DFT results

half-Heusler NbRuSb by DFT (LDA) (remark: without LO-TO splitting) => top zone-centre optical mode 237 cm-1
LuNiB2 (space group Pnma) by DFT-PBE => mass per unit volume 9.44 g cm⁻³, energy above the convex hull of competing phases 87 meV/atom, cohesive energy Ec 5.88 eV/atom, DOS at the Fermi level 0.49 per eV per atom